Compound  Symmetry  Functional  Result
Ti5MoNi4  P4/mmm  r2SCAN  volume of the unit cell 138.8 Å³; number of formula units Z 1
BaAu₂SiS₄  C222₁  r2SCAN  conventional cell volume 782.1 Å³; number of formula units Z 4; volume per atom 24.44 Å³
TiHfAu  P4/nmm  r2SCAN  cell volume V (6 atoms) 112.7 Å³
CaCoF₅  C2/m  SevenNet-0 (machine-learned potential)  unit cell volume (Z = 2) 205.8 Å³; volume per atom 14.70 Å³
Ta₅C₃Sb  P-3m1  r2SCAN+rVV10  cell volume V (18 atoms) 263.3 Å³
Ca2MnSbO6  P-1  r2SCAN+U  unit cell volume 234.6 Å³; number of formula units Z 2; volume per atom 11.73 Å³
ordered Al₀.₅In₀.₅GaO₃  P3₁  r2SCAN  volume of the conventional unit cell 428.9 Å³; number of atoms in the cell 30
MoNiCu  I4mm  LDA  volume of the conventional unit cell 71.88 Å³; number of atoms in the cell 6